r²SCAN+rVV10 gives cobalt sulfoantimonide in P213 a shear modulus G of 96 GPa and a Young modulus of 229 GPa.

DFT (r2SCAN) predicts that Ti3GaGe2Sb2Te in P-4m2 has a shear modulus G of 63 GPa and a Young modulus of 152 GPa.

DFT (r2SCAN) gives TiV2W in Fm-3m a shear modulus G of 64.1 GPa, a Young modulus of 170 GPa, a Poisson's ratio ν of 0.33, a theoretical density of 9.23 g/cm3, an incompressibility K of 162 GPa and a universal anisotropic index of 0.10.

DFT (r2SCAN) predicts that ScTiO in P4/nmm has a shear modulus G of 76 GPa and a Young modulus of 194 GPa.

DFT (r2SCAN) predicts that Zr3RhCu2Al3 in P-62m has a shear modulus G of 68.2 GPa, a Young modulus of 176 GPa, a Poisson's ratio ν of 0.29, a theoretical density of 6.43 g/cm3, an incompressibility K of 140 GPa and a universal anisotropic index of 0.89.

DFT (r2SCAN) predicts that CaY2Rh3 in P4/mmm has a shear modulus G of 37.7 GPa, a Young modulus of 100 GPa, a Poisson's ratio ν of 0.33, a theoretical density of 7.32 g/cm3, an incompressibility K of 96.0 GPa and a universal anisotropic index of 0.01.

DFT (r2SCAN) gives CrNiP2 in Pmc21 a shear modulus G of 107 GPa, a Young modulus of 256 GPa, a Poisson's ratio ν of 0.20, a theoretical density of 5.83 g/cm3, an incompressibility K of 140 GPa and a universal anisotropic index of 0.25.

r²SCAN+U gives brownmillerite-type Ca2MnFeO5 a shear modulus G of 59 GPa and a Young modulus of 155 GPa.

DFT (r2SCAN) gives Sr2MgZn in P4/mmm a shear modulus G of 14.9 GPa, a Young modulus of 36.9 GPa, a Poisson's ratio ν of 0.24, a theoretical density of 3.34 g/cm3, an incompressibility K of 23.6 GPa and a universal anisotropic index of 0.93.

DFT (r2SCAN) predicts that MgRh2P2 in I4/mmm has a shear modulus G of 54.3 GPa, a Young modulus of 147 GPa, a Poisson's ratio ν of 0.35, a theoretical density of 6.56 g/cm3, an incompressibility K of 167 GPa and a universal anisotropic index of 0.47.

r²SCAN+rVV10 predicts that CrTiTe4 in C2/m has a shear modulus G of 17.2 GPa, a Young modulus of 44.2 GPa, a Poisson's ratio ν of 0.28, a theoretical density of 6.30 g/cm3, an incompressibility K of 32.2 GPa and a universal anisotropic index of 1.4.

DFT (r2SCAN) gives ThHg2 in P63/mmc a shear modulus G of 38.7 GPa, a Young modulus of 101 GPa, a Poisson's ratio ν of 0.31, a theoretical density of 13.6 g/cm3, an incompressibility K of 86.0 GPa and a universal anisotropic index of 0.29.

DFT (r2SCAN) predicts that PdPtAl2 in P21 has a shear modulus G of 81.4 GPa, a Young modulus of 213 GPa, a Poisson's ratio ν of 0.31, a theoretical density of 10.2 g/cm3, an incompressibility K of 185 GPa and a universal anisotropic index of 0.02.

DFT (r2SCAN) gives SrIrCuGa in R3m a shear modulus G of 27.3 GPa, a Young modulus of 73.2 GPa, a Poisson's ratio ν of 0.34, a theoretical density of 8.02 g/cm3, an incompressibility K of 71.2 GPa and a universal anisotropic index of 2.0.

r²SCAN+U gives quadruple perovskite SrCu3Fe4O12 in Im-3 a shear modulus G of 96.9 GPa, a Young modulus of 250 GPa, a Poisson's ratio ν of 0.29, a theoretical density of 5.71 g/cm3, an incompressibility K of 198 GPa and a universal anisotropic index of 0.02.

r²SCAN+rVV10 gives KZrTe2 in R3m a shear modulus G of 21.4 GPa, a Young modulus of 53.5 GPa, a Poisson's ratio ν of 0.25, a theoretical density of 5.16 g/cm3 and an incompressibility K of 35.3 GPa.